We ran PBEsol+DMFT on FeCo₃ (R3̄m) and found that its Sommerfeld parameter γ is 59.56 mJ/(mol K²).
When γ-Nb4N3 (I4/mmm) (-0.75% uniaxial strain along [110]) is calculated with PBEsol+DMFT, the Sommerfeld parameter γ is 7.644 mJ/(mol K²).
When amorphous Ge19Sb17Se64 is calculated with r2SCAN+rVV10 (remark: a learned potential made the glass), the vibrational contribution to the entropy at 300 K is 5.05 k_B per atom and the zero point energy EZP is 26.0 meV atom⁻¹.
When NiSeO₄·H₂O (C2/c) is calculated with r2SCAN+U, the 50 K vibrational entropy is 9.0 J/(mol K), the 100 K vibrational entropy is 34.2 J/(mol K), the 200 K vibrational entropy is 90.9 J/(mol K), the 298 K vibrational entropy is 139.5 J/(mol K), the 600 K vibrational entropy is 252.0 J/(mol K) and the 1000 K vibrational entropy is 348.3 J/(mol K).
When lithium borocarbide (LiBC) (P6₃/mmc) is calculated with r2SCAN, harmonic, at constant volume, the harmonic phonon specific heat Cph at 298 K using the r2SCAN functional is 39.0 J/(mol K).
We ran r2SCAN+rVV10 on La7GeBi2N2 (I4/mmm) and found that its E_above_hull is 30 meV atom⁻¹, its cohesive energy Ec is 5.20 eV/atom, its total density of states (TDOS) at EF is 0.75 per eV per atom, its Sommerfeld constant without mass enhancement is 21.4 mJ/(mol K²), its calculated density is 7.42 g/cm^3 and its formation energy per atom including spin-orbit coupling is -1.165 eV/atom.
We ran r2SCAN+rVV10 on Co2HfNb4Se12 (C2/m) and found that its E_above_hull is 114 meV atom⁻¹, its cohesive energy Ec is 4.86 eV/atom, its total density of states (TDOS) at EF is 0.16 per eV per atom, its Sommerfeld constant without mass enhancement is 7.2 mJ/(mol K²), its calculated density is 6.44 g/cm^3 and its formation energy per atom including spin-orbit coupling is -0.852 eV/atom.
When Ba₄Ge₂Bi₅ (P2/m) is calculated with r2SCAN+rVV10, the E_above_hull is 56 meV atom⁻¹, the cohesive energy Ec is 3.49 eV/atom, the total density of states (TDOS) at EF is 0.43 per eV per atom, the Sommerfeld constant without mass enhancement is 11.1 mJ/(mol K²), the calculated density is 7.40 g/cm^3 and the formation energy per atom including spin-orbit coupling is -0.793 eV/atom.
We ran DFT (r2SCAN) on SrCu₇Zn₅ (Imm2) and found that its E_above_hull is 71 meV atom⁻¹, its cohesive energy Ec is 2.87 eV/atom, its total density of states (TDOS) at EF is 0.31 per eV per atom, its Sommerfeld constant without mass enhancement is 9.6 mJ/(mol K²) and its calculated density is 7.61 g/cm^3.
When HfMoN₂ (Pmma) is calculated with PBEsol+DMFT, the Sommerfeld parameter γ is 2.552 mJ/(mol K²).
We ran PBEsol+DMFT on RuAlCo (Pmm2) (remark: not the ground state) and found that its Sommerfeld parameter γ is 17.313 mJ/(mol K²).
When BaSr₂CaCu (P4/mmm) is calculated with DFT (r2SCAN), the E_above_hull is 67 meV atom⁻¹, the cohesive energy Ec is 2.30 eV/atom, the total density of states (TDOS) at EF is 0.90 per eV per atom, the Sommerfeld constant without mass enhancement is 10.60 mJ/(mol K²) and the calculated density is 3.07 g/cm^3.
When Sc₆CuAs₂ (P6̄2m) is calculated with DFT (r2SCAN), the E_above_hull is 23 meV atom⁻¹, the cohesive energy Ec is 4.54 eV/atom, the total density of states (TDOS) at EF is 0.53 per eV per atom, the Sommerfeld constant without mass enhancement is 11.34 mJ/(mol K²) and the calculated density is 4.43 g/cm^3.
When Nd₃Cu₄Ge₄ (Immm) is calculated with DFT (r2SCAN), the E_above_hull is 15 meV atom⁻¹, the total density of states (TDOS) at EF is 0.21 per eV per atom, the Sommerfeld constant without mass enhancement is 5.5 mJ/(mol K²) and the calculated density is 7.86 g/cm^3.
When HfNbNi₂Si₄ (P4mm) is calculated with DFT (r2SCAN), the E_above_hull is 82 meV atom⁻¹, the cohesive energy Ec is 5.70 eV/atom, the total density of states (TDOS) at EF is 0.32 per eV per atom, the Sommerfeld constant without mass enhancement is 6.00 mJ/(mol K²), the calculated density is 7.30 g/cm^3 and the formation energy per atom including spin-orbit coupling is -0.602 eV/atom.
We ran PET-MAD, harmonic, at constant volume, on a structure that the potential relaxed and DFT didn't on NiAlSb (P3m1) and found that its lattice specific heat Cv at 298 K (harmonic phonons, ML potential) is 69.0 J/(mol K).